Computed values

monoclinic Ag3VCl2F6 (C2/m) by r2SCAN → energy above the ground-state hull 0.0 meV atom⁻¹, atomization energy per atom 3.68 eV/atom, volumetric mass density 4.63 g cm⁻³
monoclinic Cs2NiVSe4 (C2/c) by r2SCAN+rVV10 → energy above the ground-state hull 0.0 meV atom⁻¹, atomization energy per atom 3.86 eV/atom, volumetric mass density 4.69 g cm⁻³